DFT results

r2SCAN+rVV10 run on LaAu3(CN)6·3H2O (P6_3/mcm, hexagonal) finished: heat capacity at 50 K and constant volume = 120 J/(mol K), heat capacity at 100 K and constant volume = 217 J/(mol K), heat capacity at 200 K and constant volume = 352 J/(mol K), heat capacity at 298 K and constant volume = 418 J/(mol K), heat capacity at 600 K and constant volume = 492 J/(mol K), heat capacity at 1000 K and constant volume = 538 J/(mol K)
r2SCAN run on VAu4 (I4/m) finished: heat capacity at 50 K and constant volume = 63.5 J/(mol K), heat capacity at 100 K and constant volume = 100.5 J/(mol K), heat capacity at 200 K and constant volume = 117.5 J/(mol K), heat capacity at 298 K and constant volume = 121.5 J/(mol K), heat capacity at 600 K and constant volume = 124.0 J/(mol K), heat capacity at 1000 K and constant volume = 124.5 J/(mol K)
r2SCAN run on CaMg2MnS4 (I4/mmm, tetragonal) finished: heat capacity at 50 K and constant volume = 38.4 J/(mol K), heat capacity at 100 K and constant volume = 108.0 J/(mol K), heat capacity at 200 K and constant volume = 166.4 J/(mol K), heat capacity at 298 K and constant volume = 183.2 J/(mol K), heat capacity at 600 K and constant volume = 195.2 J/(mol K), heat capacity at 1000 K and constant volume = 197.6 J/(mol K)
r2SCAN run on CuBS2 (I-42d, tetragonal) finished: heat capacity at 50 K and constant volume = 12.8 J/(mol K), heat capacity at 100 K and constant volume = 33.2 J/(mol K), heat capacity at 200 K and constant volume = 62.4 J/(mol K), heat capacity at 298 K and constant volume = 78.0 J/(mol K), heat capacity at 600 K and constant volume = 93.2 J/(mol K), heat capacity at 1000 K and constant volume = 97.2 J/(mol K)
r2SCAN run on ordered Mg0.5Cd0.5PuO4 (Cmmm, orthorhombic) finished: heat capacity at 50 K and constant volume = 21.6 J/(mol K), heat capacity at 100 K and constant volume = 54.0 J/(mol K), heat capacity at 200 K and constant volume = 99.0 J/(mol K), heat capacity at 298 K and constant volume = 120.6 J/(mol K), heat capacity at 600 K and constant volume = 141.0 J/(mol K), heat capacity at 1000 K and constant volume = 146.4 J/(mol K)
r2SCAN run on NaBaP3O6N3H3 (C2/m, monoclinic) finished: heat capacity at 50 K and constant volume = 49 J/(mol K), heat capacity at 100 K and constant volume = 109 J/(mol K), heat capacity at 200 K and constant volume = 190 J/(mol K), heat capacity at 298 K and constant volume = 245 J/(mol K), heat capacity at 600 K and constant volume = 333 J/(mol K), heat capacity at 1000 K and constant volume = 376 J/(mol K)
r2SCAN run on BaMg3TiN4 (Cm, monoclinic) finished: heat capacity at 50 K and constant volume = 21.6 J/(mol K), heat capacity at 100 K and constant volume = 62.1 J/(mol K), heat capacity at 200 K and constant volume = 132.3 J/(mol K), heat capacity at 298 K and constant volume = 170.1 J/(mol K), heat capacity at 600 K and constant volume = 207.9 J/(mol K), heat capacity at 1000 K and constant volume = 217.8 J/(mol K)
r2SCAN+rVV10 run on In(TeO3)Cl (P2_1/c, monoclinic) finished: heat capacity at 50 K and constant volume = 28.8 J/(mol K), heat capacity at 100 K and constant volume = 64.8 J/(mol K), heat capacity at 200 K and constant volume = 103.8 J/(mol K), heat capacity at 298 K and constant volume = 121.8 J/(mol K), heat capacity at 600 K and constant volume = 141.0 J/(mol K), heat capacity at 1000 K and constant volume = 146.4 J/(mol K)
r2SCAN run on Ba5B4O10F2 (C2/c, monoclinic) finished: heat capacity at 50 K and constant volume = 109 J/(mol K), heat capacity at 100 K and constant volume = 218 J/(mol K), heat capacity at 200 K and constant volume = 317 J/(mol K), heat capacity at 298 K and constant volume = 374 J/(mol K), heat capacity at 600 K and constant volume = 458 J/(mol K), heat capacity at 1000 K and constant volume = 496 J/(mol K)
r2SCAN run on K5Pr4Si4O16F (I-4, tetragonal) finished: heat capacity at 50 K and constant volume = 99 J/(mol K), heat capacity at 100 K and constant volume = 276 J/(mol K), heat capacity at 200 K and constant volume = 465 J/(mol K), heat capacity at 298 K and constant volume = 564 J/(mol K), heat capacity at 600 K and constant volume = 684 J/(mol K), heat capacity at 1000 K and constant volume = 723 J/(mol K)
r2SCAN run on Ag3CuF8 (R-3m, rhombohedral) finished: heat capacity at 50 K and constant volume = 64 J/(mol K), heat capacity at 100 K and constant volume = 146 J/(mol K), heat capacity at 200 K and constant volume = 234 J/(mol K), heat capacity at 298 K and constant volume = 265 J/(mol K), heat capacity at 600 K and constant volume = 290 J/(mol K), heat capacity at 1000 K and constant volume = 296 J/(mol K)
r2SCAN run on IrSiTe (P2_1/c, monoclinic) finished: heat capacity at 50 K and constant volume = 15.6 J/(mol K), heat capacity at 100 K and constant volume = 39.3 J/(mol K), heat capacity at 200 K and constant volume = 60.3 J/(mol K), heat capacity at 298 K and constant volume = 67.2 J/(mol K), heat capacity at 600 K and constant volume = 72.9 J/(mol K), heat capacity at 1000 K and constant volume = 74.1 J/(mol K)
r2SCAN+rVV10 run on Cs5AuBr4 (I4/mmm) finished: heat capacity at 50 K and constant volume = 195 J/(mol K), heat capacity at 100 K and constant volume = 233 J/(mol K), heat capacity at 200 K and constant volume = 245 J/(mol K), heat capacity at 298 K and constant volume = 248 J/(mol K), heat capacity at 600 K and constant volume = 249 J/(mol K), heat capacity at 1000 K and constant volume = 249 J/(mol K)
r2SCAN+rVV10 run on Ga4BiAs3 (P-43m, cubic) finished: heat capacity at 50 K and constant volume = 64.0 J/(mol K), heat capacity at 100 K and constant volume = 127.2 J/(mol K), heat capacity at 200 K and constant volume = 175.2 J/(mol K), heat capacity at 298 K and constant volume = 188.0 J/(mol K), heat capacity at 600 K and constant volume = 196.8 J/(mol K), heat capacity at 1000 K and constant volume = 198.4 J/(mol K)
r2SCAN run on LiBiPd2O4 (P4/nmm, tetragonal) finished: heat capacity at 50 K and constant volume = 29.6 J/(mol K), heat capacity at 100 K and constant volume = 63.2 J/(mol K), heat capacity at 200 K and constant volume = 120.8 J/(mol K), heat capacity at 298 K and constant volume = 153.6 J/(mol K), heat capacity at 600 K and constant volume = 185.6 J/(mol K), heat capacity at 1000 K and constant volume = 194.4 J/(mol K)
r2SCAN run on ordered Sr0.5Ca0.5TiN2 (P4mm, tetragonal) finished: heat capacity at 50 K and constant volume = 11.6 J/(mol K), heat capacity at 100 K and constant volume = 32.8 J/(mol K), heat capacity at 200 K and constant volume = 61.2 J/(mol K), heat capacity at 298 K and constant volume = 76.4 J/(mol K), heat capacity at 600 K and constant volume = 92.4 J/(mol K), heat capacity at 1000 K and constant volume = 96.8 J/(mol K)